Simulation summary

Q: What does r2SCAN meta-GGA give for Sc₅Mg₂Cu₂In (space group P4/mbm, no. 127)?
A: The DOS at E_F is 0.90 per eV per atom.

Task: estimate the r2SCAN meta-GGA result for Pd3Pt3In2 (space group Pmmm).
Answer: DOS at E_F 0.81 per eV per atom

Q: What does r2SCAN meta-GGA give for Nb3Au (space group Cmmm)?
A: The DOS at E_F is 0.71 per eV per atom.

Task: estimate the r2SCAN meta-GGA result for Co₅PdPt₆ (space group Cmmm, no. 65).
Answer: DOS at E_F 0.54 per eV per atom

Q: What does r2SCAN meta-GGA give for Sc₂GaAl (space group P4/mmm, no. 123)?
A: The DOS at E_F is 0.39 per eV per atom.

Task: estimate the r2SCAN meta-GGA result for CrNi12Zn3 (space group P4/mmm).
Answer: DOS at E_F 0.78 per eV per atom

Q: What does r2SCAN meta-GGA give for MnNi₅Ge (space group P4/mmm, no. 123)?
A: The DOS at E_F is 0.69 per eV per atom.

Q: What does r2SCAN meta-GGA give for RhPtAgSn (space group F-43m)?
A: The DOS at E_F is 0.64 per eV per atom.

Q: What does r2SCAN meta-GGA give for Mg2WRh3 (space group P4/mmm)?
A: The DOS at E_F is 0.62 per eV per atom.

Task: estimate the r2SCAN meta-GGA result for Sr2LaSi6 (space group P6/mmm).
Answer: DOS at E_F 0.53 per eV per atom

Q: What does r2SCAN meta-GGA give for SrAu4ZnIn (space group I-4m2)?
A: The DOS at E_F is 0.35 per eV per atom.

Task: estimate the r2SCAN meta-GGA result for ScRhPdCu (space group Pmmm, no. 47).
Answer: DOS at E_F 0.46 per eV per atom

Q: What does r2SCAN meta-GGA give for Ti₂AlGe₃ (space group Amm2, no. 38)?
A: The DOS at E_F is 0.30 per eV per atom.

Q: What does r2SCAN meta-GGA give for Gd₂YIrAu₂In₃ (space group Amm2, no. 38)?
A: The DOS at E_F is 0.57 per eV per atom.

Q: What does r2SCAN meta-GGA give for FeZn₁₅ (space group P-6m2, no. 187)?
A: The DOS at E_F is 0.26 per eV per atom.

Task: estimate the r2SCAN meta-GGA result for BaPt₂Si₄ (space group I4/mmm, no. 139).
Answer: DOS at E_F 0.47 per eV per atom

Task: estimate the r2SCAN meta-GGA result for HgCd2O3 (space group Imm2).
Answer: DOS at E_F 0.015 per eV per atom

Q: What does r2SCAN meta-GGA give for BaCaAu₁₀ (space group Pmmm, no. 47)?
A: The DOS at E_F is 0.34 per eV per atom.

Task: estimate the r2SCAN meta-GGA result for Pd6PtZn5 (space group Immm).
Answer: DOS at E_F 0.28 per eV per atom

Q: What does r2SCAN meta-GGA give for NbRh₅Ge (space group P4/mmm, no. 123)?
A: The DOS at E_F is 0.57 per eV per atom.

Task: estimate the r2SCAN meta-GGA result for Ba₈Pd₂PtAu (space group P2/m, no. 10).
Answer: DOS at E_F 0.44 per eV per atom

Task: estimate the r2SCAN meta-GGA result for Y₅Al₃C₄ (space group P4/mbm, no. 127).
Answer: DOS at E_F 0.35 per eV per atom

Task: estimate the r2SCAN meta-GGA result for UCo₂ (space group Fd-3m, no. 227).
Answer: DOS at E_F 0.85 per eV per atom

Task: estimate the r2SCAN meta-GGA result for PdCuAuIn (space group F-43m).
Answer: DOS at E_F 0.32 per eV per atom

Q: What does r2SCAN meta-GGA give for NdFe₂Ge₂ (space group I4/mmm, no. 139)?
A: The DOS at E_F is 0.42 per eV per atom.

Q: What does r2SCAN meta-GGA give for Y3Pd2Ga3Ge (space group P-62m)?
A: The DOS at E_F is 0.31 per eV per atom.

Task: estimate the r2SCAN meta-GGA result for La₂Y₃Ni₂ (space group C2/m, no. 12).
Answer: DOS at E_F 0.93 per eV per atom

Q: What does r2SCAN meta-GGA give for NaSi17 (space group Fd-3m)?
A: The DOS at E_F is 0.13 per eV per atom.

Task: estimate the r2SCAN meta-GGA result for SrCu2Ga5 (space group Immm).
Answer: DOS at E_F 0.27 per eV per atom

Q: What does r2SCAN meta-GGA give for Mg9InSn2 (space group P4/mmm)?
A: The DOS at E_F is 0.32 per eV per atom.

Task: estimate the r2SCAN meta-GGA result for Ti₂MoMn (space group P4/mmm, no. 123).
Answer: DOS at E_F 1.24 per eV per atom

Task: estimate the r2SCAN meta-GGA result for Au₂Zn₂Al (space group Pmmn, no. 59).
Answer: DOS at E_F 0.30 per eV per atom